Calculated properties

Li$_{3}$VS$_{4}$ (space group I$\bar{4}$2m) by the RPA on the volume (on PBEsol's orbitals) => RPA equilibrium volume 20.49 Å3/atom
AlBN$_{2}$ (space group P$\bar{4}$m2), under biaxial strain of +3% in the (001) plane by DFT (PBEsol) => ε$_{⊥}$ (normal to the (001) plane) -2.112 %
ZrAg$_{2}$Zn (space group Fm$\bar{3}$m) by PET-OMAD-S (machine-learned potential) => softest optical mode frequency at q = 0 (negative if unstable) 112.1 cm⁻¹
RbLa$_{2}$CuTe$_{4}$ (space group Cmcm) by r2SCAN meta-GGA => ρ 5.43 g/cm^3, energy relative to competing phases 8 meV per atom, atomisation energy per atom 4.18 eV/atom